Computed values

1. α-quartz SiO2 (space group P3221, trigonal), Cu interstitial defect (Cu_i): hybrid DFT (HSE06) (remark: shallow levels aren't counted) highest stable charge 2 e
2. α-Al2O3 (space group R-3c), Ge on Al's site: hybrid DFT (HSE06) (remark: shallow levels aren't counted) highest stable charge 1 e
3. beta-Si3N4 (space group P63/m), P on Si's site: hybrid DFT (HSE06) (remark: shallow levels aren't counted) highest stable charge 1 e
4. 4H-SiC (space group P63mc, hexagonal), pair made of antisite Si on the C sublattice and antisite Si on the C sublattice (Si_C–Si_C): hybrid DFT (HSE06) (remark: shallow levels aren't counted) highest stable charge 2 e, lowest stable charge 0 e